* ScRhH3 in Pm-3m: r²SCAN cell volume V (Z = 1) 43.65 Å³, volume per atom 8.730 Å³
* Sc2HfIn3 in P4/mmm: r²SCAN cell volume V (Z = 1) 131.1 Å³, volume per atom 21.86 Å³
* MnGa in Pm-3m: r2SCAN+rVV10 cell volume V 28.23 Å³, number of atoms in the cell 2
* In2BN3 in P3m1: r²SCAN cell volume V (12 atoms) 149.2 Å³
* ordered ZnSnAs0.5P1.5 in C2: r2SCAN+rVV10 cell volume V (16 atoms) 367.7 Å³
* Bi3InSe6 in Cmc2_1: r2SCAN+rVV10 cell volume V 1141 Å³, number of atoms in the cell 40
* Pb8Zr7NbO24 in Pm-3m: r2SCANh cell volume V 567.2 Å³, number of atoms in the cell 40
* ordered TiPtAuIn0.5Al0.5 in P-4m2: GGA-PBEsol cell volume V (8 atoms) 130.4 Å³, volume per atom 16.30 Å³